Computed values

La3AgSiS7 (P63), Sr on Ag's site, in the growth that favours it most; r2SCAN with HSE06 band edges; formation energy with Fermi level at valence band top (charge +1): 0.44 eV; formation energy with Fermi level at valence band top (charge 0): 3.17 eV
Fe3 Ir4 (I4/mmm, #139); r2SCAN; states at the Fermi level: 0.84 per eV per atom
Ag3Al (Pmmn); PBEsol; formation energy: -0.10 eV/atom
C$_{6}$H$_{8}$O$_{6}$ (P2$_{1}$, #4); r2SCAN+rVV10; calculated least direct gap: 4.89 eV
CsCl-type SmCd(100) surface, outermost layer Sm, subsurface Cd; r2SCAN; work function: 3.05 eV
Ca2 Cd1 P2 (Cmc2$_{1}$, #36); r2SCAN with spin–orbit coupling; undoped conductivity over relaxation time (a, 900 K): 0.00057 ×10¹⁸ per Ω m s; undoped conductivity over relaxation time (b, 900 K): 0.00016 ×10¹⁸ per Ω m s; undoped conductivity over relaxation time (c, 900 K): 0.00014 ×10¹⁸ per Ω m s
Ba3 O8 P2 (R$\bar{3}$m, #166), [1$\bar{1}$00]–[11$\bar{2}$0] shear strain: +6.75%; PBEsol; static dielectric constant: 15.3
C$_{20}$H$_{14}$S$_{2}$ (P$\bar{1}$, #2); r2SCAN+rVV10; hole mass (at 13° from [11−1]): 38 m_e
O3 Si1 Sn1 (R$\bar{3}$, #148); r2SCAN+rVV10 (remark: without LO-TO splitting); highest zone-center phonon frequency: 811 cm-1
Ba4 F14 Zn3 (P$\bar{6}$2m, #189); r2SCAN; largest shear thickness coupling k2: 3.4 %; largest clamped film e31f: 0.47 C/m²; largest harvesting figure: 2.1 GPa
Cs3TeO4Cl (P-43m); HSE06; calculated smallest direct gap: 4.935 eV
RuNi3Cu4 (Cmm2), +1.12% shear strain between [010] and [100]; CHGNet 0.3.0 (machine-learned potential); energy relative to the unstrained cell: 0.386 meV/atom; shear stress: 0.949 GPa
Sc3TaN4 (P63/mmc); r2SCAN+rVV10; volume: 10.9 Å³/atom
As6 Ba1 Sr1 (Cm, #8); r2SCAN with spin–orbit coupling (remark: The undoped crystal's own electrons and holes change the coefficient by 10 μV/K or more up to 10²⁰ per cm³ at 300 K, up to 10²⁰ at 600 K and up to 10²⁰ at 900 K, and the second set's often at heavier doping and lower temperature too. Those values, of which some even have their sign reversed, hang on the overlap, and on giving electrons and holes the same relaxation time. r2SCAN can close a real gap. HSE06 gives these bands a gap of 0.03 eV); undoped conductivity over relaxation time (best conducting, 300 K): 32 ×10¹⁸ per Ω m s; undoped conductivity over relaxation time (best conducting, 600 K): 38 ×10¹⁸ per Ω m s; undoped conductivity over relaxation time (best conducting, 900 K): 47 ×10¹⁸ per Ω m s; undoped conductivity over relaxation time (second, 300 K): 13 ×10¹⁸ per Ω m s; undoped conductivity over relaxation time (second, 600 K): 15 ×10¹⁸ per Ω m s; undoped conductivity over relaxation time (second, 900 K): 18 ×10¹⁸ per Ω m s
Au2 Si2 Yb1 (I4/mmm, #139); r2SCAN; colour CIELAB (L*): 72; colour CIELAB (a*): 0.00; colour CIELAB (b*): -5; colour CIELAB (C*): 5
Pd2 Sr3 (I4/mmm, #139); r2SCAN+rVV10; shear modulus: 16 GPa; Young's modulus: 40 GPa
Cs$_{2}$PuO$_{2}$Cl$_{4}$ (dicesium plutonyl tetrachloride) (C2/m, #12); r2SCAN+rVV10 and HSE06; static dielectric constant: 5.2
Zr2Rh5Sn (Pbam); r2SCAN; absorption of a small sphere in water (400 to 700 nm): 8.2 μm²/μm³; absorption of a small sphere in water (700 to 1350 nm): 3.0 μm²/μm³
Ag1 Al1 F6 (R$\bar{3}$, #148); r2SCAN; formation energy: -2.46 eV/atom
S3 Se1 Sn1 Ti1 (Pm, #6), under an applied pressure of 4 GPa; PBEsol+DMFT; largest lasting moment of a d shell in the paramagnet: 0.038 μB; largest instantaneous moment of a d shell: 1.434 μB; mass enhancement of the quasiparticles: 1.027
Cu2WS4 on phosphorene; r2SCAN+rVV10 with HSE06 band edges (remark: this method failed a lab check: barrier for holes); hole barrier from the lower sheet into the upper: 0.947 eV
C$_{14}$H$_{18}$ClN$_{3}$O$_{4}$ (P$\bar{1}$, #2); r2SCAN+rVV10; energy above hull: 188 meV/atom; cohesive energy: 4.74 eV/atom; density: 1.51 g/cm³
Mo$_{2}$N (dimolybdenum nitride) (I4$_{1}$/amd, #141); r2SCAN; mean Bader charge (Mo): 0.78 e; mean Bader charge (N): -1.57 e
cubic Mo$_{3}$Ga(110)/chalcopyrite AgGaTe$_{2}$(110); r2SCAN+rVV10 with HSE06 band edges (remark: this method failed a lab check: a barrier's change between two metals on one substrate); electron barrier: 0.35 eV; hole barrier: 0.71 eV